First-principles data

| Formula | Space group | Theory | Result |
|---|---|---|---|
| Ba4AsI2Cl | No. 10 | r2SCAN+rVV10 | main component Vzz of the EFG tensor at As -2.17 ×10²¹ V/m²; quadrupole asymmetry parameter for arsenic 0.09; unsigned quadrupole coupling constant (QCC) of As 16.3 MHz; highest As NQR frequency 8.15 MHz; main component Vzz of the EFG tensor at Cl -0.89 ×10²¹ V/m²; quadrupole asymmetry parameter for chlorine 0.45 |
| BaBe2AsP | No. 107 | r2SCAN | main component Vzz of the EFG tensor at P -1.43 ×10²¹ V/m²; quadrupole asymmetry parameter for phosphorus 0.00 |
| PdVO4 | I41md | r2SCAN | main component Vzz of the EFG tensor at V 8.52 ×10²¹ V/m²; quadrupole asymmetry parameter for vanadium 0.65; unsigned quadrupole coupling constant (QCC) of V 10.7 MHz; highest V NQR frequency 2.19 MHz |
| C8H9NOS | No. 2 | r2SCAN+rVV10 | main component Vzz of the EFG tensor at O 16.4 ×10²¹ V/m²; quadrupole asymmetry parameter for oxygen 0.47; unsigned quadrupole coupling constant (QCC) of O 10.1 MHz; highest O NQR frequency 2.92 MHz; main component Vzz of the EFG tensor at N -7.71 ×10²¹ V/m²; quadrupole asymmetry parameter for nitrogen 0.41 |
| antimony oxybromide | No. 12 | r2SCAN+rVV10 | main component Vzz of the EFG tensor at Sb -32.4 ×10²¹ V/m²; quadrupole asymmetry parameter for antimony 0.08; unsigned quadrupole coupling constant (QCC) of Sb 425 MHz; highest Sb NQR frequency 127 MHz; main component Vzz of the EFG tensor at O -7.85 ×10²¹ V/m²; quadrupole asymmetry parameter for oxygen 0.32 |
| Na3NpSb3Se8 | No. 166 | r2SCAN+rVV10 | main component Vzz of the EFG tensor at Na -0.15 ×10²¹ V/m²; quadrupole asymmetry parameter for sodium 0.19; unsigned quadrupole coupling constant (QCC) of Na 0.376 MHz; highest Na NQR frequency 0.189 MHz; main component Vzz of the EFG tensor at Sb -2.52 ×10²¹ V/m²; quadrupole asymmetry parameter for antimony 0.54 |
| CuScOTe | No. 129 | r2SCAN | main component Vzz of the EFG tensor at Cu -0.37 ×10²¹ V/m²; quadrupole asymmetry parameter for copper 0.00; unsigned quadrupole coupling constant (QCC) of Cu 1.98 MHz; highest Cu NQR frequency 0.988 MHz; main component Vzz of the EFG tensor at Sc 4.97 ×10²¹ V/m²; quadrupole asymmetry parameter for scandium 0.00 |
| YPd2Cu3 | P6/mmm | r2SCAN | main component Vzz of the EFG tensor at Y 11.5 ×10²¹ V/m²; quadrupole asymmetry parameter for yttrium 0.00; main component Vzz of the EFG tensor at Pd -5.69 ×10²¹ V/m²; quadrupole asymmetry parameter for palladium 0.00; unsigned quadrupole coupling constant (QCC) of Pd 90.9 MHz; highest Pd NQR frequency 27.3 MHz |
| Sc8CuAg2 | No. 12 | r2SCAN | main component Vzz of the EFG tensor at Cu -1.69 ×10²¹ V/m²; quadrupole asymmetry parameter for copper 0.59; unsigned quadrupole coupling constant (QCC) of Cu 9.02 MHz; highest Cu NQR frequency 4.77 MHz; main component Vzz of the EFG tensor at Ag -9.07 ×10²¹ V/m²; quadrupole asymmetry parameter for silver 0.40 |
| Pb2GeS4 | P21/c | r2SCAN+rVV10 | main component Vzz of the EFG tensor at Ge -1.83 ×10²¹ V/m²; quadrupole asymmetry parameter for germanium 0.91; unsigned quadrupole coupling constant (QCC) of Ge 8.69 MHz; highest Ge NQR frequency 1.35 MHz |
| Y2MgZn6 | P-3m1 | r2SCAN | main component Vzz of the EFG tensor at Y 0.49 ×10²¹ V/m²; quadrupole asymmetry parameter for yttrium 0.00; main component Vzz of the EFG tensor at Mg 0.59 ×10²¹ V/m²; quadrupole asymmetry parameter for magnesium 0.00; unsigned quadrupole coupling constant (QCC) of Mg 2.85 MHz; highest Mg NQR frequency 0.854 MHz |
| Sc3CoRh2 | P4/mmm | r2SCAN | main component Vzz of the EFG tensor at Co 0.68 ×10²¹ V/m²; quadrupole asymmetry parameter for cobalt 0.00; unsigned quadrupole coupling constant (QCC) of Co 6.88 MHz; highest Co NQR frequency 1.47 MHz |
| SrYAuSi3 | Fmmm | r2SCAN | main component Vzz of the EFG tensor at Sr -1.44 ×10²¹ V/m²; quadrupole asymmetry parameter for strontium 0.50; unsigned quadrupole coupling constant (QCC) of Sr 10.6 MHz; highest Sr NQR frequency 1.73 MHz; main component Vzz of the EFG tensor at Y -1.53 ×10²¹ V/m²; quadrupole asymmetry parameter for yttrium 0.61 |
| Ga5Al | No. 65 | r2SCAN | main component Vzz of the EFG tensor at Al 0.69 ×10²¹ V/m²; quadrupole asymmetry parameter for aluminum 0.41; unsigned quadrupole coupling constant (QCC) of Al 2.46 MHz; highest Al NQR frequency 0.714 MHz |
| Ti3ZnC2 | P63/mmc | r2SCAN | main component Vzz of the EFG tensor at Zn -10.2 ×10²¹ V/m²; quadrupole asymmetry parameter for zinc 0.00; unsigned quadrupole coupling constant (QCC) of Zn 30.1 MHz; highest Zn NQR frequency 9.04 MHz; main component Vzz of the EFG tensor at C 0.36 ×10²¹ V/m²; quadrupole asymmetry parameter for carbon 0.00 |
| MgAg2Zn2 | No. 12 | r2SCAN | main component Vzz of the EFG tensor at Zn -1.20 ×10²¹ V/m²; quadrupole asymmetry parameter for zinc 0.10; unsigned quadrupole coupling constant (QCC) of Zn 3.53 MHz; highest Zn NQR frequency 1.06 MHz |
| C16H10F10KNO | No. 2 | r2SCAN+rVV10 | main component Vzz of the EFG tensor at K 1.86 ×10²¹ V/m²; quadrupole asymmetry parameter for potassium 0.54; unsigned quadrupole coupling constant (QCC) of K 2.71 MHz; highest K NQR frequency 1.42 MHz; main component Vzz of the EFG tensor at O -18.5 ×10²¹ V/m²; quadrupole asymmetry parameter for oxygen 0.84 |
| Sr3WO6 | P21/c | r2SCAN | main component Vzz of the EFG tensor at W 4.74 ×10²¹ V/m²; quadrupole asymmetry parameter for tungsten 0.75 |
| Pb2TmSbO6 | No. 15 | r2SCAN | main component Vzz of the EFG tensor at Pb -13.8 ×10²¹ V/m²; quadrupole asymmetry parameter for lead 0.13; main component Vzz of the EFG tensor at Sb 3.17 ×10²¹ V/m²; quadrupole asymmetry parameter for antimony 0.31; unsigned quadrupole coupling constant (QCC) of Sb 41.6 MHz; highest Sb NQR frequency 12.3 MHz |
| LaBi6O4(PO4)4 | No. 2 | r2SCAN | main component Vzz of the EFG tensor at La -8.73 ×10²¹ V/m²; quadrupole asymmetry parameter for lanthanum 0.54; unsigned quadrupole coupling constant (QCC) of La 43.5 MHz; highest La NQR frequency 9.03 MHz |
| LaAgAl4 | C2/m | r2SCAN | main component Vzz of the EFG tensor at La -3.51 ×10²¹ V/m²; quadrupole asymmetry parameter for lanthanum 0.78; unsigned quadrupole coupling constant (QCC) of La 17.5 MHz; highest La NQR frequency 3.50 MHz; main component Vzz of the EFG tensor at Ag 3.32 ×10²¹ V/m²; quadrupole asymmetry parameter for silver 0.56 |
| VWMo | No. 12 | r2SCAN | main component Vzz of the EFG tensor at Mo 1.00 ×10²¹ V/m²; quadrupole asymmetry parameter for molybdenum 0.72; unsigned quadrupole coupling constant (QCC) of Mo 0.532 MHz; highest Mo NQR frequency 0.147 MHz |
| KAgScTe3 | No. 11 | r2SCAN+rVV10 | main component Vzz of the EFG tensor at K -0.47 ×10²¹ V/m²; quadrupole asymmetry parameter for potassium 0.18; unsigned quadrupole coupling constant (QCC) of K 0.692 MHz; highest K NQR frequency 0.348 MHz; main component Vzz of the EFG tensor at Ag -3.68 ×10²¹ V/m²; quadrupole asymmetry parameter for silver 0.14 |
| KAgZn2Cl6 | C2/c | r2SCAN+rVV10 | main component Vzz of the EFG tensor at Zn 2.79 ×10²¹ V/m²; quadrupole asymmetry parameter for zinc 0.89; unsigned quadrupole coupling constant (QCC) of Zn 8.22 MHz; highest Zn NQR frequency 2.21 MHz |
| Ba2Cu2Sn | No. 15 | r2SCAN | main component Vzz of the EFG tensor at Ba 8.40 ×10²¹ V/m²; quadrupole asymmetry parameter for barium 0.47; unsigned quadrupole coupling constant (QCC) of Ba 47.9 MHz; highest Ba NQR frequency 24.8 MHz; main component Vzz of the EFG tensor at Cu 9.01 ×10²¹ V/m²; quadrupole asymmetry parameter for copper 0.41 |
| Sr6Zn5Ga | No. 65 | r2SCAN | main component Vzz of the EFG tensor at Ga -0.84 ×10²¹ V/m²; quadrupole asymmetry parameter for gallium 0.22; unsigned quadrupole coupling constant (QCC) of Ga 3.47 MHz; highest Ga NQR frequency 1.75 MHz |
| Tl2NiCl2F2 | No. 12 | r2SCAN+U+rVV10 | main component Vzz of the EFG tensor at Tl -8.88 ×10²¹ V/m²; quadrupole asymmetry parameter for thallium 0.10; main component Vzz of the EFG tensor at Ni -5.56 ×10²¹ V/m²; quadrupole asymmetry parameter for nickel 0.06; unsigned quadrupole coupling constant (QCC) of Ni 21.8 MHz; highest Ni NQR frequency 10.9 MHz |
| Am2O2Br | No. 12 | r2SCAN | main component Vzz of the EFG tensor at Br 2.26 ×10²¹ V/m²; quadrupole asymmetry parameter for bromine 0.29; unsigned quadrupole coupling constant (QCC) of Br 16.8 MHz; highest Br NQR frequency 8.54 MHz |
| NiPt3Al2 | Cmmm | r2SCAN | main component Vzz of the EFG tensor at Ni 1.51 ×10²¹ V/m²; quadrupole asymmetry parameter for nickel 0.59; unsigned quadrupole coupling constant (QCC) of Ni 5.90 MHz; highest Ni NQR frequency 3.11 MHz; main component Vzz of the EFG tensor at Al -0.55 ×10²¹ V/m²; quadrupole asymmetry parameter for aluminum 0.05 |
| HoMoO4Cl | No. 12 | r2SCAN | main component Vzz of the EFG tensor at Mo 7.84 ×10²¹ V/m²; quadrupole asymmetry parameter for molybdenum 0.11; unsigned quadrupole coupling constant (QCC) of Mo 4.17 MHz; highest Mo NQR frequency 1.25 MHz; main component Vzz of the EFG tensor at Cl 4.03 ×10²¹ V/m²; quadrupole asymmetry parameter for chlorine 0.45 |
| Li2Ba2CeSe5 | C2/m | r2SCAN+rVV10 | main component Vzz of the EFG tensor at Li 0.084 ×10²¹ V/m²; quadrupole asymmetry parameter for lithium 0.49; unsigned quadrupole coupling constant (QCC) of Li 0.081 MHz; highest Li NQR frequency 0.042 MHz; main component Vzz of the EFG tensor at Ba 7.13 ×10²¹ V/m²; quadrupole asymmetry parameter for barium 0.28 |
| BaAu2In2 | No. 62 | r2SCAN | main component Vzz of the EFG tensor at Ba 3.36 ×10²¹ V/m²; quadrupole asymmetry parameter for barium 0.61; unsigned quadrupole coupling constant (QCC) of Ba 19.2 MHz; highest Ba NQR frequency 10.2 MHz |